Calculated properties

Sc-Mg-Y compound ScMg6Y (space group No. 123); LDA; cell volume 182.0 Å³; number of atoms in the cell 8
CdVO3F (space group No. 11); r2SCAN; cell volume (12 atoms) 148.7 Å³
Ta-Ga-Al compound Ta2GaAl (space group No. 47); SevenNet-0 (machine-learned potential) (remark: doubtful: it relaxed to a cell whose proportions differ from the given one's by over 8%); cell volume 66.28 Å³; number of atoms in the cell 4
sodium tin telluride Na2SnTe3 (space group No. 36); r2SCAN; cell volume 943.1 Å³; number of formula units Z 4
manganese gallium boride Mn2GaB2 (space group No. 65); r2SCAN; cell volume 99.50 Å³; number of atoms in the cell 10; volume per atom 9.950 Å³
Rb2Nb34Sb9Te4I2 (space group No. 44); r2SCAN+rVV10; cell volume 2246 Å³; number of formula units Z 2
InGaPSb (space group No. 156); LDA; cell volume 106.7 Å³; number of formula units Z 1
Na2LaSbTe4 (space group P2/m); MS-B86bl; cell volume 273.4 Å³; number of atoms in the cell 8; volume per atom 34.17 Å³
TaAgPtPd (space group I-4m2); PBEsol; cell volume (Z = 2) 124.4 Å³
normal spinel MgIn2S4; r2SCAN; cell volume (56 atoms) 1261 Å³
zinc beryllium selenide ZnBe3Se4 (space group No. 121); r2SCAN; cell volume (16 atoms) 295.5 Å³
platinum indium sulfide Pt3In2S2 (space group No. 166); r2SCAN; cell volume (hexagonal axes, Z = 3) 406.0 Å³
cesium lithium gold fluoride Cs2LiAuF6 (space group No. 123); r2SCAN; cell volume (10 atoms) 172.4 Å³
zirconium boride ZrB2 (space group No. 221); r2SCAN; cell volume 100.5 Å³; number of atoms in the cell 9
Y3As2P (space group No. 164); r2SCAN; cell volume 144.7 Å³; number of atoms in the cell 6
OsSbSe (space group No. 61); r2SCAN+rVV10; cell volume 471.4 Å³; number of atoms in the cell 24; volume per atom 19.64 Å³
K2ThBr6 (space group P-31m); PET-OMat-S+D3(BJ) (machine-learned potential); cell volume (9 atoms) 354.5 Å³; volume per atom 39.39 Å³
B2 RhGa (space group No. 221); r2SCAN; cell volume 27.08 Å³; number of formula units Z 1
MgAl (space group P4/mmm); r2SCAN; cell volume 37.57 Å³; number of formula units Z 1
B2As3S2 (space group No. 143); r2SCAN+rVV10; cell volume 546.8 Å³; number of atoms in the cell 28
trigonal Te (space group No. 152); PET-OMat-S (machine-learned potential); cell volume (3 atoms) 105.5 Å³
C14 CeOs2 (space group P63/mmc); PBE; cell volume (Z = 4) 221.6 Å³; volume per atom 18.47 Å³
Li5PS (space group No. 123); PET-MAD-S 1.6+D3(BJ) (machine-learned potential); cell volume (7 atoms) 95.81 Å³; volume per atom 13.69 Å³
ceria (CeO2); PET-OMat-S (machine-learned potential); cell volume 163.1 Å³; number of formula units Z 4; volume per atom 13.59 Å³
strontium thorium iodide SrThI6 (space group No. 148); HSE06; cell volume (hexagonal axes, 24 atoms) 1168 Å³
Sr-Ag-In compound Sr2Ag2In (space group No. 15); PET-OMat-S (machine-learned potential); cell volume 585.3 Å³; number of formula units Z 4
cesium thallium zinc antimonide CsTlZn2Sb2 (space group No. 164); PET-OMat-S (machine-learned potential); cell volume 204.8 Å³; number of atoms in the cell 6
Al2Mo3O12 (space group P21/c); PBE; cell volume 2158 Å³; number of atoms in the cell 136
Ce-Ni-Al compound CeNi2Al3 (space group No. 191); B3LYP; cell volume (Z = 1) 102.1 Å³
LaNiH6 (space group R-3m); r2SCAN; cell volume (hexagonal axes, Z = 3) 215.0 Å³; volume per atom 8.960 Å³
Co-Ni-Al compound Co2NiAl3 (space group No. 164); PET-OMat-S (machine-learned potential); cell volume 70.72 Å³; number of atoms in the cell 6
Ra2TiReO6 (space group C2); r2SCAN+U; cell volume (40 atoms) 540.0 Å³; volume per atom 13.50 Å³